Calculations on Ga$_{2}$Al$_{2}$NbZr (Imm2, no. 44) with PET-MAD-S 1.6 (machine-learned potential) yield a K$_{0}$ of 129 GPa.

Calculations on 237Np Mössbauer spectroscopy of NpYTl$_{2}$O$_{8}$ (Cmmm, no. 65) with DFT (r2SCAN) yield a Np Mössbauer isomer shift with respect to NpAl$_{2}$ of -80 mm/s.

With r2SCAN+rVV10, we obtain for C$_{13}$H$_{13}$N$_{3}$O$_{3}$ (P2$_{1}$, no. 4) an average partial charge on carbon by Bader partitioning of 0.31 e, an average partial charge on hydrogen by Bader partitioning of 0.21 e, an average partial charge on oxygen by Bader partitioning of -1.25 e and an average partial charge on nitrogen by Bader partitioning of -1.01 e.

Calculations on a barium vacancy defect (Vac$_\text{Ba}$) in high-temperature barium metasilicate with r2SCAN with HSE06 band edges (remark: further charges may be stable) yield a ZPL energy for electron capture by the -1 charge state of 4.43 eV, a lattice reorganization energy λ (e⁻ capture, initial q = -1) of 1.44 eV, an average phonon energy for electron capture in charge state -1 of 71 meV, a classical electron capture barrier ΔE$_{b}$ (initial charge -1) of 1.55 eV, a peak emission energy E$_{em}$ for electron capture at charge -1 (if radiative) of 2.99 eV and a PL band width W(300 K) for electron capture by the -1 state of 0.80 eV.

Calculations on AuAgO$_{2}$ (P2$_{1}$/c, no. 14) with HSE06+SOC yield an undoped thermopower at 900 K with ∇T along the direction of best electrical conduction of -823 uV/K, an intrinsic thermopower along the second most conductive direction at 900 K of -285 uV/K and an intrinsic thermopower along the third most conductive direction at 900 K of 285 uV/K.

Calculations on PuAuKS$_{3}$ (Cmcm, no. 63) with r2SCAN+rVV10 yield a DOS effective mass m$_{d}$* of the conduction band of 5.3 m_0, a N$_{c}$ at 300 K of 3.1e+20 per cm³, an E(next same-spin CB) − E(lowest CB) of 0.00 eV, an effective mass of a hole (m*$_{h}$) of 1.6 m_0, a DOS effective mass m*$_{DOS}$ (holes) of 2.7 m_0 and an effective density of states in the valence band at 300 K of 1.1e+20 per cm³.

With DFT (r2SCAN), we obtain for RuMnAs$_{4}$ (P2/m, no. 10) an E$_{f}$ of -0.34 eV/atom.

With DFT (r2SCAN), we obtain for AlNbB (Cmcm, no. 63) an average interband contribution to Im(ε) in the 800–2500 nm range of 14.

With DFT-PBEsol, we obtain for TaPt3 (P4/mmm) a minimum optical phonon frequency ω$_{min}$ at the Γ point (imaginary modes negative) of 81.39 cm^-1, a phonon-limited basal-plane resistivity at 300 K of 7.973 μΩ cm, a c-axis resistivity due to electron-phonon scattering at 300 K of 26.99 μΩ cm, an e-ph coupling constant of 0.440 and an electronic MFP λ$_{e}$ (T = 300 K) of 7.211 nm.

Calculations on Al$_{4}$Mg$_{8}$Sr (I4/mmm, no. 139) with DFT (r2SCAN) yield a per-atom electron population of the occupied Al(3p) states of 3.3 and a centroid of the occupied Al 3p PDOS (E$_{F}$ = 0) of -2.85 eV.

Calculations on rhombohedral antimony triiodide with r2SCAN0 yield a computed min. direct gap of 3.87 eV. Experiment gives SbI3 (R-3) a band gap of 2.3 eV.

With DFT (r2SCAN), we obtain for Mn$_{2}$CaSi$_{2}$C (P4/mmm, no. 123) an average volume of calcium atoms by Bader partitioning of 12.5 Å3, an average volume of manganese atoms by Bader partitioning of 10.8 Å3, an average volume of silicon atoms by Bader partitioning of 20.0 Å3 and an average volume of carbon atoms by Bader partitioning of 11.8 Å3.

With DFT (LDA), we obtain for Cr$_{2}$(SO$_{4}$)$_{3}$ (chromium(III) sulfate) (R$\bar{3}$, no. 148) (remark: in its own antiferromagnetic order) a magnetic moment per atom of 0.00 μB per atom.

Calculations on electrons in BaSr2Sc2O6 (I4/mmm) with r2SCAN+SOC yield a Seebeck coefficient at 600 K and a carrier concentration of 1e+18 cm⁻³ of -603 uV/K, a Seebeck coefficient at 600 K and a carrier concentration of 1e+19 cm⁻³ of -405 uV/K, a Seebeck coefficient at 600 K and a carrier concentration of 1e+20 cm⁻³ of -207 uV/K and a Seebeck coefficient at 600 K and a carrier concentration of 1e+21 cm⁻³ of -42 uV/K.

Calculations on ScHfSi (Ima2, no. 46) with hybrid DFT (HSE06) yield a minimum optical phonon frequency ω$_{min}$ at the Γ point (imaginary modes negative) of 101.2 cm^-1.

With DFT (r2SCAN), we obtain for TmPt₂Si (Pnma) a superconducting transition temperature for μ* = 0.10 without 4f moments of 0.60 K and a superconducting transition temperature for μ* = 0.16 without 4f moments of 0.11 K.

With r2SCAN+rVV10, we obtain for Bi$_{6}$SnPbLiNa (P2$_{1}$/m, no. 11) a K$_{0}$ of 30 GPa.

With r2SCAN+SOC, we obtain for Bi$_{2}$Rh$_{2}$TiZr (Pm, no. 6) a valence-band spin splitting of 0.00 meV, a conduction-band spin splitting of 0.00 meV and a spin-splitting coefficient α$_{CB}$ of 0.05 eV Å.

Calculations on Pt substituting for Ni in TiCoNiCu (F-43m) (1 in 8) with MACE-MPA-0 (machine-learned potential) yield a substitution energy E$_{sub}$ of -0.64 eV.

Calculations on a phosphorus atom occupying an oxygen site (P$_\text{O}$) in amorphous HfO$_{2}$ (site-averaged) with hybrid DFT (HSE06) (remark: this method missed its lab check; a learned potential made the glass; only 3 of 6 sites gave a value) yield an unrelaxed charge transition level from E$_{VBM}$, +1 → 0 in the +1 geometry of 4.95 eV and a +1 → 0 charge transition level below the conduction band bottom, atoms fixed in the relaxed structure of charge state +1 of 0.69 eV.

With DFT (r2SCAN), we obtain for Co$_{3}$Te$_{4}$ (C2/m, no. 12) an E$_{f}$ of -0.09 eV/atom.

Calculations on GaN with a Ti$_{0.6}$Mg$_{0.4}$O$_{1.6}$ overlayer with DFT (r2SCAN) (remark: a learned potential made the glass) yield a dielectric layer mass density of 3.308 g cm⁻³ and an electronic dielectric constant of the gate insulator of 4.032.

Calculations on Mg3Co2In7 (C2/c) with DFT (r2SCAN) yield a V$_{zz}$ at the Co nucleus of -1.40 ×10²¹ V/m², an asymmetry parameter η of the Co EFG tensor of 0.69, a magnitude of C$_{Q}$(Co) of 14.2 MHz and a max. NQR freq. (Co) of 2.90 MHz.

With r2SCAN+rVV10, we obtain for Fddd TiSi2(001) on Immm Sr2PdO3(001) (remark: this method failed a lab check: work of separation) a work of separation W$_{sep}$ of 1.59 J/m2.